With r2SCAN meta-GGA, we obtain for Pb2PtO4 (#55) an electron occupation of the 6s subshell per lead atom of 1.7, a VBM-referenced center of mass of the occupied Pb 6s partial DOS of -6.56 eV, an electron occupation of the 6p subshell per lead atom of 1.1, a VBM-referenced center of mass of the occupied Pb 6p partial DOS of -3.50 eV, an electron occupation of the 5d subshell per platinum atom of 7.6 and a VBM-referenced center of mass of the occupied Pt 5d partial DOS of -4.01 eV.
With r2SCAN meta-GGA, we obtain for BaLaCuS3 (#62) an electron occupation of the 5p subshell per barium atom of 6.0, a VBM-referenced center of mass of the occupied Ba 5p partial DOS of -12.44 eV, an electron occupation of the 5d subshell per lanthanum atom of 1.8, an electron occupation of the 4f subshell per lanthanum atom of 0.2, a VBM-referenced center of mass of the occupied La 4f partial DOS of -1.54 eV and an electron occupation of the 3d subshell per copper atom of 9.8.
With r2SCAN meta-GGA, we obtain for IrNb4S8 (#194) an electron occupation of the 5d subshell per iridium atom of 7.5, an Ir 5d-band center vs. E_F (occupied states) of -3.83 eV, an electron occupation of the 4d subshell per niobium atom of 4.2, a Nb 4d-band center vs. E_F (occupied states) of -3.35 eV, an electron occupation of the 3p subshell per sulfur atom of 4.4 and a S 3p-band center vs. E_F (occupied states) of -4.21 eV.
With r²SCAN+U, we obtain for Co2FeF8 (Fmm2) an electron occupation of the 3d subshell per cobalt atom of 6.9, a VBM-referenced center of mass of the occupied Co 3d partial DOS of -3.74 eV, an electron occupation of the 3d subshell per iron atom of 5.5, a VBM-referenced center of mass of the occupied Fe 3d partial DOS of -6.36 eV, an electron occupation of the 2p subshell per fluorine atom of 5.7 and a VBM-referenced center of mass of the occupied F 2p partial DOS of -3.58 eV.
With r²SCAN+rVV10, we obtain for V2MoTe6 (#12) an electron occupation of the 5p subshell per tellurium atom of 4.2 and a Te 5p-band center vs. E_F (occupied states) of -2.97 eV.
With r2SCAN meta-GGA, we obtain for CaCu2GaAl (P4/nmm) an electron occupation of the 3p subshell per aluminum atom of 2.8 and an Al 3p-band center vs. E_F (occupied states) of -2.44 eV.
Calculations on Zn2InAs2 (#164) with r2SCAN meta-GGA yield an electron occupation of the 3d subshell per zinc atom of 10, a Zn 3d-band center vs. E_F (occupied states) of -7.55 eV, an electron occupation of the 5s subshell per indium atom of 1.4, an In 5s-band center vs. E_F (occupied states) of -4.30 eV, an electron occupation of the 5p subshell per indium atom of 1.4 and an electron occupation of the 4s subshell per arsenic atom of 1.7.
With r²SCAN+rVV10, we obtain for CaSbTe2F (P4/nmm) an electron occupation of the 5p subshell per tellurium atom of 4.5, a Te 5p-band center vs. E_F (occupied states) of -2.47 eV, an electron occupation of the 2p subshell per fluorine atom of 5.8 and a F 2p-band center vs. E_F (occupied states) of -6.45 eV.